First-principles data

According to r²SCAN+rVV10, tin oxide (SnO) in Pmn2_1 (T/K = 300) has a cubic forces at classical thermal displacements percent of harmonic of 19, a four phonon percent of heat carrying phonons scattering of 8 and a tunnelling percent of conductivity of 0.00. According to r²SCAN, thallium aluminum fluoride (TlAlF4) in C2/c (T/K = 300) has a cubic forces at classical thermal displacements percent of harmonic of 16, a four phonon percent of heat carrying phonons scattering of 21 and a tunnelling percent of conductivity of 19. According to r²SCAN, ordered CuSiAs1.5P0.5 in C2 (T/K = 300) has a cubic forces at classical thermal displacements percent of harmonic of 21, a four phonon percent of heat carrying phonons scattering of 10 and a tunnelling percent of conductivity of 1. At the r²SCAN level, InSe2O5F in C222_1 (T/K = 300) shows a cubic forces at classical thermal displacements percent of harmonic of 16, a four phonon percent of heat carrying phonons scattering of 15 and a tunnelling percent of conductivity of 23. According to r²SCAN, α-PbO2-type SnO2 in Pbcn (at 300 K) has a cubic forces at classical thermal displacements percent of harmonic of 13, a four phonon percent of heat carrying phonons scattering of 2 and a tunnelling percent of conductivity of 1. At the r²SCAN level, palladium phosphide (PdP2) in Pa-3 (T/K = 300) shows a cubic forces at classical thermal displacements percent of harmonic of 12, a four phonon percent of heat carrying phonons scattering of 3 and a tunnelling percent of conductivity of 0.00. According to r²SCAN, gamma-LiBO2 (T/K = 600) has a cubic forces at classical thermal displacements percent of harmonic of 16, a four phonon percent of heat carrying phonons scattering of 8 and a tunnelling percent of conductivity of 6. According to r²SCAN, BaMgTe2O7 in Ama2 (T/K = 300) has a cubic forces at classical thermal displacements percent of harmonic of 14, a four phonon percent of heat carrying phonons scattering of 10 and a tunnelling percent of conductivity of 9. According to r²SCAN, hexagonal close-packed Re (T/K = 300) has a cubic forces at classical thermal displacements percent of harmonic of 12, a four phonon percent of heat carrying phonons scattering of 18 and a tunnelling percent of conductivity of 0.00. At the r²SCAN+rVV10 level, rubidium terbium selenide (RbTbSe2) in R-3m (T/K = 300) shows a cubic forces at classical thermal displacements percent of harmonic of 21, a four phonon percent of heat carrying phonons scattering of 9 and a tunnelling percent of conductivity of 2. At the r²SCAN level, RbMgBO3 in P2_13 (T/K = 300) shows a cubic forces at classical thermal displacements percent of harmonic of 14, a four phonon percent of heat carrying phonons scattering of 8 and a tunnelling percent of conductivity of 15. At the r²SCAN+rVV10 level, In5As3Se3 in Pmm2 (T/K = 600) shows a cubic forces at classical thermal displacements percent of harmonic of 27, a four phonon percent of heat carrying phonons scattering of 42 and a tunnelling percent of conductivity of 11. According to r²SCAN, WZ AlAs (T/K = 600) has a cubic forces at classical thermal displacements percent of harmonic of 23, a four phonon percent of heat carrying phonons scattering of 31 and a tunnelling percent of conductivity of 0.00. At the r²SCAN+rVV10 level, PtGeSe4 in C2/m (at 300 K) shows a cubic forces at classical thermal displacements percent of harmonic of 15, a four phonon percent of heat carrying phonons scattering of 5 and a tunnelling percent of conductivity of 1. At the r²SCAN level, yttrium palladium oxide (Y2PdO4) in Pbca (T/K = 600) shows a cubic forces at classical thermal displacements percent of harmonic of 22, a four phonon percent of heat carrying phonons scattering of 15 and a tunnelling percent of conductivity of 16. At the r²SCAN level, barium phosphide (Ba3P14) in P2_1/c (T/K = 600) shows a cubic forces at classical thermal displacements percent of harmonic of 24, a four phonon percent of heat carrying phonons scattering of 15 and a tunnelling percent of conductivity of 42. According to r²SCAN+U, NiPtGeO6 in P-31c (T/K = 600) has a cubic forces at classical thermal displacements percent of harmonic of 18, a four phonon percent of heat carrying phonons scattering of 6 and a tunnelling percent of conductivity of 6. According to r²SCAN, barium titanium iridium oxide (BaTiIrO6) in P312 (T/K = 300) has a cubic forces at classical thermal displacements percent of harmonic of 16, a four phonon percent of heat carrying phonons scattering of 10 and a tunnelling percent of conductivity of 7. At the r²SCAN level, Ca5V3O12F in P-1 (T/K = 300) shows a cubic forces at classical thermal displacements percent of harmonic of 15, a four phonon percent of heat carrying phonons scattering of 20 and a tunnelling percent of conductivity of 64. At the r²SCAN level, Cu2In2SiS6 in Cc (T/K = 300) shows a cubic forces at classical thermal displacements percent of harmonic of 19, a four phonon percent of heat carrying phonons scattering of 14 and a tunnelling percent of conductivity of 17. At the r²SCAN level, strontium calcium zinc phosphide (SrCaZnP2) in Cmc2_1 (T/K = 300) shows a cubic forces at classical thermal displacements percent of harmonic of 18, a four phonon percent of heat carrying phonons scattering of 6 and a tunnelling percent of conductivity of 5. According to r²SCAN, the Zr-Ni-Ru-Bi compound Zr2NiRuBi2 in I-42d (T/K = 600) has a cubic forces at classical thermal displacements percent of harmonic of 19, a four phonon percent of heat carrying phonons scattering of 7 and a tunnelling percent of conductivity of 6. According to r²SCAN, Mg3TeO6 in R-3 (T/K = 300) has a cubic forces at classical thermal displacements percent of harmonic of 13, a four phonon percent of heat carrying phonons scattering of 5 and a tunnelling percent of conductivity of 7. At the r²SCAN+U level, barium cerium manganese oxide (Ba4CeMn3O12) in R-3m (T/K = 300) shows a cubic forces at classical thermal displacements percent of harmonic of 15, a four phonon percent of heat carrying phonons scattering of 11 and a tunnelling percent of conductivity of 12. According to r²SCAN, barium aluminum phosphide (BaAl2P2) in P2_1/c (T/K = 600) has a cubic forces at classical thermal displacements percent of harmonic of 27, a four phonon percent of heat carrying phonons scattering of 8 and a tunnelling percent of conductivity of 13. At the r²SCAN level, gold tin phosphide (Au3SnP7) in P2_1/m (T/K = 600) shows a cubic forces at classical thermal displacements percent of harmonic of 24, a four phonon percent of heat carrying phonons scattering of 19 and a tunnelling percent of conductivity of 20. According to r²SCAN+rVV10, copper osmium chloride (CuOsCl6) in C2/m (T/K = 300) has a cubic forces at classical thermal displacements percent of harmonic of 18, a four phonon percent of heat carrying phonons scattering of 25 and a tunnelling percent of conductivity of 4. According to r²SCAN, wurtz-stannite Li2CdGeO4 (T/K = 300) has a cubic forces at classical thermal displacements percent of harmonic of 18, a four phonon percent of heat carrying phonons scattering of 6 and a tunnelling percent of conductivity of 4. At the r²SCAN level, LaSeF in P6_3/mmc (T/K = 300) shows a cubic forces at classical thermal displacements percent of harmonic of 15, a four phonon percent of heat carrying phonons scattering of 14 and a tunnelling percent of conductivity of 2. At the r²SCAN level, ordered Sc2Se2.5S0.5 in C2/m (T/K = 300) shows a cubic forces at classical thermal displacements percent of harmonic of 20, a four phonon percent of heat carrying phonons scattering of 8 and a tunnelling percent of conductivity of 5. According to r²SCAN, calcium manganese arsenide (Ca2MnAs2) in Ibam (T/K = 600) has a cubic forces at classical thermal displacements percent of harmonic of 27, a four phonon percent of heat carrying phonons scattering of 13 and a tunnelling percent of conductivity of 14. At the r²SCAN level, samarium rhodium oxide (SmRhO3) in Pnma (T/K = 600) shows a cubic forces at classical thermal displacements percent of harmonic of 22, a four phonon percent of heat carrying phonons scattering of 16 and a tunnelling percent of conductivity of 13.